Simulation summary

2H-stannic sulfide [P-3m1, no. 164]
functional: PBE+D3(BJ)
unit cell volume (3 atoms): 67.52 Å³

TiHfS3Se [Cm, no. 8]
functional: r2SCAN+D3(BJ)
unit cell volume: 257.8 Å³
number of atoms in the cell: 12
volume per atom: 21.48 Å³

anti-Ruddlesden–Popper Ba4As2O [I4/mmm, no. 139]
functional: PBEsol
cell volume V: 454.8 Å³
number of formula units Z: 2
volume per atom: 32.49 Å³

HgZn3BeTe5 [P1, no. 1]
functional: SevenNet-l3i5 (machine-learned potential)
conventional cell volume (10 atoms): 295.0 Å³

TlRb2CsCl6 [R3, no. 146]
functional: LDA
cell volume V (hexagonal axes): 1013 Å³
number of formula units Z: 3

Au5Cr3 [Cmmm, no. 65]
functional: r2SCAN
remark: not the ground state
cell volume V (16 atoms): 273.7 Å³

thallium iridate pyrochlore
functional: r2SCAN
unit-cell volume: 1068 Å³
number of formula units Z: 8

SnMg4Te5 [Immm, no. 71]
functional: PET-OMAD-S (machine-learned potential)
unit cell volume (20 atoms): 534.1 Å³

HfSSe [P2_1/m, no. 11]
functional: PET-OMat-S+D3(BJ) (machine-learned potential)
unit-cell volume: 138.6 Å³
number of formula units Z: 2

Ga3Pb3Ge2SbO14 [P321, no. 150]
functional: MACE-MPA-0 (machine-learned potential)
volume of the unit cell (Z = 1): 330.7 Å³
volume per atom: 14.38 Å³

R8 elemental silicon [R-3, no. 148]
functional: SCC-DFTB (tight binding)
conventional cell volume (hexagonal axes, 24 atoms): 435.9 Å³

Pb2Sb2Te5 [P-3m1, no. 164]
functional: r2SCAN+rVV10
cell volume V (Z = 1): 300.3 Å³

lanthanum iron oxide (LaFeO3) [P4mm, no. 99]
functional: rev-vdW-DF2
volume of the conventional unit cell: 60.76 Å³
number of atoms in the cell: 5

FeNiCu2 [I-4m2]
functional: PBEsol
unit cell volume: 88.67 Å³
number of atoms in the cell: 8
volume per atom: 11.08 Å³

CoPd2PtTe6 [R-3]
functional: SOGGA
cell volume (hexagonal axes, 30 atoms): 656.8 Å³
volume per atom: 21.89 Å³

Ag2TeI4 [C2/m, no. 12]
functional: r2SCAN+rVV10
cell volume V: 519.7 Å³
number of formula units Z: 2

alabandite (manganous sulfide)
functional: r2SCAN+rVV10
volume of the conventional unit cell (Z = 4): 136.3 Å³

TaWMo4 [P-3m1]
functional: PBEsol
cell volume: 94.30 Å³
number of atoms in the cell: 6

TiSn2Se4S2 [C2/m, no. 12]
functional: r2SCAN+D3(BJ)
unit-cell volume: 432.9 Å³
number of formula units Z: 2

In3PdSr2 [Cm, no. 8]
functional: r2SCAN+SOC
volume of the conventional unit cell: 331.8 Å³
number of atoms in the cell: 12
volume per atom: 27.65 Å³

AlGa3As2Sb2 [P3m1, no. 156]
functional: PBEsol
unit cell volume: 204.6 Å³
number of formula units Z: 1

Pt2Rh4P [P4/mmm, no. 123]
functional: r2SCAN
cell volume (7 atoms): 100.3 Å³

FeMnNi2 [Pmm2, no. 25]
functional: MEAM (force field)
unit cell volume (Z = 3): 139.2 Å³
volume per atom: 11.60 Å³

delta-divanadium pentoxide [C2/c, no. 15]
functional: PET-OMat-S (machine-learned potential)
conventional cell volume (28 atoms): 298.4 Å³
volume per atom: 10.66 Å³